Simulation summary

formula & symmetry & system & theory & result \\
\hline
K3DySi2O7 & P63/mcm & - & r2SCAN & mean electron effective mass 0.58 m_e \\
KTaMoO6 & Pnma & - & r2SCAN & depth of the self-trapped electron's level 2.05 eV; electron self-trapping energy 0.92 eV; self-trapping energy of an electron on a metal or metalloid 0.92 eV \\
SrLaMg2Co & P4/mmm & - & r2SCAN & electrons per atom (filled shells, La 5d) 3.1; band centre from the Fermi level (filled shells, La 5d) -1.58 eV; electrons per atom (filled shells, La 4f) 0.2; band centre from the Fermi level (filled shells, La 4f) -1.03 eV; electrons per atom (filled shells, Co 3d) 8.0; band centre from the Fermi level (filled shells, Co 3d) -1.72 eV \\
Pb3SSeTe & Imm2 & In substituting for Pb (site 3 of 3), 6.67% In & r²SCAN+rVV10 & calculated widest gap near the Fermi level 0.219 eV; calculated gap between filled and empty levels 0.000 eV \\